At the DFT-PBEsol level, MgTa2O6 [C2/m] shows a unit-cell volume of 222.2 Å³ and a number of atoms in the cell of 18.

According to HSE06+D3, KBC2NH9 [P21/c] has a conventional cell volume of 534.2 Å³ and a number of atoms in the cell of 56.

At the revTPSS level, Ga3InAlN5 [R3m] shows a unit cell volume (hexagonal axes) of 297.2 Å³ and a number of formula units Z of 3.

At the DFT-r2SCAN level, Sc4TiTaMo4C10 [P-3m1] shows a unit cell volume of 220.0 Å³, a number of atoms in the cell of 20 and a volume per atom of 11.00 Å³.